ZnCs2SiS4 (space group Fddd) by r2SCAN+rVV10 -> unit cell volume 1882 Å³, number of formula units Z 8
double perovskite HoNaCs2Cl6 by r2SCAN+rVV10 -> unit cell volume (Z = 4) 1193 Å³
MgZrZn6 (space group Amm2) by r2SCAN -> unit cell volume 255.5 Å³, number of atoms in the cell 16
Mn2SiGe (space group P21) by r2SCAN (remark: doubtful) -> unit cell volume 101.2 Å³, number of atoms in the cell 8
UMnO4 (space group Imma) by r2SCAN+U -> unit cell volume (24 atoms) 312.5 Å³
Ti3PdPt2In3 (space group P-6) by PBEsol -> unit cell volume 155.2 Å³, number of formula units Z 1, volume per atom 17.25 Å³
Nd3Si6N11 (space group P4bm) by r2SCAN -> unit cell volume (40 atoms) 494.0 Å³
YLi4Cl5 (space group P6_3/mmc) by r2SCAN -> unit cell volume (20 atoms) 357.6 Å³